DFT results

r²SCAN+rVV10 gives Rb₃AsO₄ [Pnma] a unit cell volume of 637.8 Å³, a number of atoms in the cell of 32 and a volume per atom of 19.93 Å³.

r2SCAN predicts that SnCN₂ [Pna2₁] has a unit cell volume of 274.6 Å³ and a number of atoms in the cell of 16.

PET-MAD-S 1.6 (machine-learned potential) predicts that Cs₂Rb₂AgAu₃S₂Se₂ [P1] has a unit cell volume of 443.5 Å³ and a number of atoms in the cell of 12.

r²SCAN+U gives Cu₂₀O₈(NO₄)(AsO₄)₇ [P1] a unit cell volume of 776.6 Å³ and a number of atoms in the cell of 68.

r2SCAN gives PbCd₄SeTe₄ [R3m] a unit cell volume (hexagonal axes) of 1079 Å³ and a number of atoms in the cell of 30.

r2SCAN gives LiCeNi₄As₄ [Pmma] a unit cell volume (Z = 2) of 318.6 Å³.

r2SCAN gives Na₂MgRhO₄ [P2/m] a unit cell volume of 84.72 Å³ and a number of formula units Z of 1.

PBE predicts that blue gold (AuIn₂) has a unit cell volume (12 atoms) of 296.6 Å³ and a volume per atom of 24.72 Å³.

PBEsol predicts that Ce₃AlN [Pm-3m] has a unit cell volume of 110.2 Å³, a number of atoms in the cell of 5 and a volume per atom of 22.03 Å³.

PBEsol gives Pd [P-62m] a unit cell volume of 861.9 Å³, a number of atoms in the cell of 58 and a volume per atom of 14.86 Å³.

HSE06 gives LiCuGa₂Se₄ [I-42m] a unit cell volume (16 atoms) of 360.4 Å³.

r2SCAN gives LiYGe [P-62m] a unit cell volume of 184.1 Å³, a number of atoms in the cell of 9 and a volume per atom of 20.46 Å³.

PET-OMat-S (machine-learned potential) gives Sn₂Si₇C₃ [Cm] a unit cell volume of 401.9 Å³ and a number of formula units Z of 2.

r2SCAN gives Ga₂O₃ [P6₃/mmc] a unit cell volume of 101.9 Å³ and a number of formula units Z of 2.

EAM (force field) gives L10 PdAu a unit cell volume (2 atoms) of 31.66 Å³ and a volume per atom of 15.83 Å³.

optB88-vdW gives CO₂ [C2/c] a unit cell volume of 177.9 Å³ and a number of atoms in the cell of 12.